Calculated properties

1. Ti5Mo2C3N4 (No. 166): r2SCAN meta-GGA cell volume V (hexagonal axes) 409.5 Å³, number of atoms in the cell 42
2. In2Al2P3As (P3m1): DFT (PBEsol) cell volume V 187.8 Å³, number of formula units Z 1
3. Mg2Au2Al (No. 107): r2SCAN meta-GGA cell volume V (Z = 2) 174.4 Å³
4. InW3Re3S8 (No. 146): r2SCAN+rVV10 cell volume V (hexagonal axes, 45 atoms) 843.3 Å³
5. Hf2PtNiSi4 (No. 6): SevenNet-l3i5 (machine-learned potential) cell volume V (8 atoms) 130.4 Å³
6. RbTlMnO4 (No. 1): PBE+U cell volume V (14 atoms) 299.5 Å³, volume per atom 21.39 Å³
7. Rb2AsGeH (P21/m): SG4 cell volume V 278.2 Å³, number of atoms in the cell 10, volume per atom 27.82 Å³
8. Hf4Sn2Bi3Sb3 (No. 42): r2SCAN meta-GGA cell volume V 1199 Å³, number of formula units Z 4
9. CaAg2SiSTe3 (Cm): BEEF-vdW cell volume V (Z = 2) 495.3 Å³
10. Li2PtH6 (lithium hexahydridoplatinate(IV)) (No. 225): MACE-MPA-0+D3(BJ) (machine-learned potential) cell volume V (Z = 4) 290.7 Å³
11. Na2TlPSe4 (I-42m): r2SCAN meta-GGA cell volume V (Z = 2) 454.1 Å³
12. BaCa3Ge2 (Pmc21): r2SCAN meta-GGA cell volume V 369.7 Å³, number of formula units Z 2
13. Sc5Pt2Sb (No. 140): r2SCAN meta-GGA cell volume V 675.2 Å³, number of atoms in the cell 32
14. La2Cu2In (P4/mbm): MACE-MPA-0 (machine-learned potential) cell volume V (10 atoms) 243.6 Å³
15. Ti2TaVC4 (No. 119): r2SCAN meta-GGA cell volume V 161.8 Å³, number of formula units Z 2
16. Mg2RhAgSb2 (No. 115): r2SCAN+rVV10 cell volume V (Z = 1) 126.8 Å³
17. La2Nb2N5Cl (No. 44): r2SCANh cell volume V 300.4 Å³, number of formula units Z 2, volume per atom 15.02 Å³
18. ZrMo2N4 (Pnnm): r2SCAN meta-GGA cell volume V 159.3 Å³, number of formula units Z 2, volume per atom 11.38 Å³
19. LuScH4F2 (No. 139): SevenNet-l3i5 (machine-learned potential) cell volume V (16 atoms) 278.3 Å³
20. LaAg2Al2 (I4/mmm): r2SCAN+SOC cell volume V 214.9 Å³, number of formula units Z 2, volume per atom 21.49 Å³
21. NbNS (No. 59): r2SCAN+D3 cell volume V (6 atoms) 103.1 Å³
22. Ruddlesden-Popper Sr2MoO4: PET-OMAD-S (machine-learned potential) cell volume V 192.4 Å³, number of atoms in the cell 14
23. NiCoO2 (No. 166): HSE06 hybrid DFT cell volume V (hexagonal axes) 113.2 Å³, number of formula units Z 3
24. Pb8S3Se5 (No. 12): PW91 cell volume V (32 atoms) 938.3 Å³, volume per atom 29.32 Å³
25. Ti2CN (No. 65): r2SCAN meta-GGA cell volume V 235.8 Å³, number of formula units Z 6
26. Cd4Te2SSe (No. 8): r2SCAN meta-GGA cell volume V (16 atoms) 496.3 Å³
27. BeSiN2 (beryllium silicon nitride) (No. 92): r2SCAN meta-GGA cell volume V (16 atoms) 138.4 Å³
28. Ni3SeO6 (No. 146): SevenNet-0 (machine-learned potential) (remark: not the ground state) cell volume V (hexagonal axes, 30 atoms) 304.0 Å³
29. Cu2InBSe4 (No. 5): PET-OMat-S (machine-learned potential) cell volume V 338.2 Å³, number of atoms in the cell 16
30. MgBrF (Pmmn): r2SCAN+rVV10 cell volume V (Z = 2) 115.8 Å³, volume per atom 19.30 Å³
31. NiCo2SiGe (No. 187): HSE06 hybrid DFT cell volume V (5 atoms) 59.27 Å³
32. HgBO2 (No. 64): r2SCAN+rVV10 cell volume V 417.3 Å³, number of atoms in the cell 32, volume per atom 13.04 Å³